DFT results

Crystal  Symmetry  Method  Remark  Result
pyrochroite H2MnO2  P-3m1  rev-vdW-DF2  not the ground state  volume of the conventional unit cell 44.19 Å³; number of atoms in the cell 5; volume per atom 8.838 Å³
ZrNb2WC4  C2/m  HISS  -  volume of the conventional unit cell (16 atoms) 177.4 Å³
pyrite-type PbO2  Pa-3  DFT (PBEsol)  -  unit-cell volume (Z = 4) 155.4 Å³
Ga4Ge3  P-4m2  r2SCAN meta-GGA  -  cell volume V 1555 Å³; number of formula units Z 11